Computed values

HSE12s predicts that Ta2W2Ti (I4mm) has a conventional cell volume of 168.1 Å³, a number of formula units Z of 2 and a volume per atom of 16.81 Å³. r2SCAN+rVV10 predicts that InI2 (Pnna) has a conventional cell volume of 1013 Å³, a number of formula units Z of 8 and a volume per atom of 42.22 Å³. PET-OMat-S (machine-learned potential) gives PtFe (Pm-3m) (remark: not the ground state) a conventional cell volume of 28.39 Å³ and a number of formula units Z of 1. HSE predicts that ordered Ru2Si0.5Ge0.5 (Pmc21) has a conventional cell volume of 157.9 Å³ and a number of atoms in the cell of 12. r2SCAN+rVV10 predicts that CSc3Zn (Cmcm) has a conventional cell volume of 357.5 Å³, a number of atoms in the cell of 20 and a volume per atom of 17.88 Å³. GGA-PBE predicts that B2CHf2 (R-3m) has a conventional cell volume (hexagonal axes) of 165.3 Å³ and a number of atoms in the cell of 15. r²SCAN predicts that CuMoTiZr (F-43m) has a conventional cell volume (16 atoms) of 262.5 Å³. r2SCAN+rVV10 predicts that ordered FrGa0.5Al0.5Se2 (C2) has a conventional cell volume of 551.2 Å³ and a number of atoms in the cell of 16. GGA-PBE gives NbSi6W2 (C2/m) a conventional cell volume (18 atoms) of 252.4 Å³. GFN1-xTB (tight binding) predicts that AlGaP2 (P3m1) has a conventional cell volume of 87.68 Å³ and a number of formula units Z of 1. GGA-PBEsol predicts that Co2Hf2Pt (P4/mbm) has a conventional cell volume (10 atoms) of 150.2 Å³. r²SCAN gives LiSe2Y (Cm) a conventional cell volume (56 atoms) of 1307 Å³. r²SCAN gives O5RhSr3 (Pnnm) a conventional cell volume (Z = 4) of 520.9 Å³ and a volume per atom of 14.47 Å³. GGA-PBEsol predicts that AsLuPd (Pnma) has a conventional cell volume (12 atoms) of 213.3 Å³ and a volume per atom of 17.78 Å³. MACE-MPA-0 (machine-learned potential) predicts that CsKO (R3m) (remark: doubtful: it relaxed to a cell whose proportions differ from the given one's by over 8%) has a conventional cell volume (hexagonal axes, 9 atoms) of 332.4 Å³ and a volume per atom of 36.94 Å³. rev-vdW-DF2 predicts that AuH4NTe4W (I-4) has a conventional cell volume (22 atoms) of 464.3 Å³. r2SCAN-L gives cubic Laves phase Co2Ta a conventional cell volume of 304.6 Å³ and a number of formula units Z of 8. MACE-MPA-0 (machine-learned potential) gives Cd4Mg3S5Se2 (R3m) a conventional cell volume (hexagonal axes) of 1097 Å³, a number of atoms in the cell of 42 and a volume per atom of 26.12 Å³. r²SCAN predicts that O4Pm2SeSi (Pbcm) has a conventional cell volume (32 atoms) of 483.8 Å³ and a volume per atom of 15.12 Å³. r²SCAN predicts that GaSe2 (P1) has a conventional cell volume of 156.6 Å³ and a number of formula units Z of 2. r²SCAN predicts that B12CuLiSi2 (Pc) has a conventional cell volume (32 atoms) of 283.2 Å³. r²SCAN gives RuTi3 (P4/mmm) a conventional cell volume of 63.12 Å³, a number of atoms in the cell of 4 and a volume per atom of 15.78 Å³. HSE gives NbW5 (P-3m1) a conventional cell volume (Z = 1) of 96.44 Å³ and a volume per atom of 16.07 Å³. GGA-PBEsol gives BiCs2F6Hg (Fm-3m) a conventional cell volume of 875.9 Å³ and a number of atoms in the cell of 40. PET-OMat-S (machine-learned potential) predicts that Al4Cu (I4/mmm) has a conventional cell volume (Z = 2) of 151.6 Å³. r²SCAN gives Mg8FeIr7F48 (R-3) a conventional cell volume (hexagonal axes, Z = 3) of 2394 Å³. HSE gives Na2Be4(B2O5)(BO3)2 (P1) a conventional cell volume of 1613 Å³ and a number of atoms in the cell of 168. r²SCAN gives CGaK2O7P (P21/m) a conventional cell volume (24 atoms) of 347.5 Å³ and a volume per atom of 14.48 Å³. r2SCAN+rVV10 predicts that Nb2Pt (I4/mcm) has a conventional cell volume (Z = 4) of 210.8 Å³. r²SCAN predicts that SrLaMgTaO6 (Pc) has a conventional cell volume (Z = 2) of 254.0 Å³. r2SCAN+U predicts that NiCr3(OH)6Cl2 (R-3m) has a conventional cell volume (hexagonal axes, Z = 3) of 608.0 Å³. GGA-PBEsol gives TiGa2 (I41/amd) a conventional cell volume (24 atoms) of 363.2 Å³.